[DFT (r2SCAN)] KHSeO3 (space group P-1): per-axis rms displacement of K atoms from equilibrium at 298 K = 0.143 angstrom, per-axis rms displacement of H atoms from equilibrium at 298 K = 0.177 angstrom, per-axis rms displacement of Se atoms from equilibrium at 298 K = 0.123 angstrom, per-axis rms displacement of O atoms from equilibrium at 298 K = 0.148 angstrom
[r2SCAN+rVV10] LaIrSb (space group #109): density of states at the Fermi level with spin-orbit coupling = 0.44 per eV per atom
[DFT (r2SCAN)] Rb5Re2N6 (space group #15): Re-site Vzz = 21.2 ×10²¹ V/m², EFG asymmetry (Re) = 0.50, magnitude of the Re quadrupole coupling constant = 996 MHz, highest NQR transition frequency for Re = 286 MHz
[DFT (r2SCAN)] ScMg2Pd (space group #216): ε2 at 3 eV excluding the intraband (Drude) term = 11, ε2 at 5 eV excluding the intraband (Drude) term = 9.3
[LDA (VWN)] Mn2IrIn (space group #216), constrained to the Mn2CoIn lattice: near-Fermi-level density of states (DOS, window half-width ≈ 0.2 eV) = 0.581 states/eV per atom, avg. Fermi velocity vF = 1.772 10⁵ m/s, spin polarization ratio near the Fermi energy = 60.46 %, highest spin moment of any atom = 2.934 μ_B
[DFT (r2SCAN)] TaNbO5 (space group #9): Pugh ratio (K/G) = 2.41, longitudinal wave speed cL = 5.23 km s⁻¹, shear wave velocity = 2.70 km s⁻¹, Debye velocity = 3.02 km s⁻¹, Debye temperature (ΘD) = 383 K, minimal lattice thermal conductivity (k_min) = 1.1 W m-1 K-1
[DFT (r2SCAN)] Sr2Cu(BO3)2 (space group #14): pressure dependence ∂νi/∂P of the highest-frequency vibration = 6.1 cm-1/GPa, −∂ln ν/∂ln V for the topmost phonon mode = 0.36, smallest Gruneisen parameter of phonon modes at 50 cm-1 and above = -1.6, K0 = 77 GPa
[DFT (PBEsol)] Zn2InAl2 (space group I4/mmm), (100) surface, 5.9 Å film: WF = 4.37 eV
[r2SCAN+rVV10] SrRuSb2 (space group #129): ε2 at 0.5 eV excluding the intraband (Drude) term = 6.8, ε2 at 0.75 eV excluding the intraband (Drude) term = 12, ε2 at 1 eV excluding the intraband (Drude) term = 16, ε2 at 1.25 eV excluding the intraband (Drude) term = 23, ε2 at 1.5 eV excluding the intraband (Drude) term = 23, ε2 at 2 eV excluding the intraband (Drude) term = 11
[DFT (r2SCAN)] ErIr3B2 (space group #191): EFG asymmetry (B) = 0.00
[DFT (r2SCAN)] Y5Sb3O14 (space group #1), non-spin-polarized: calculated E_gap = 3.61 eV
[r2SCAN+rVV10 with HSE06 band edges] Cd2GeSiAs4 (space group #82), H(i), optimal growth conditions for forming the defect: formation energy at the VBM for charge state +1 = 1.02 eV, formation energy at the VBM for charge state -1 = 2.43 eV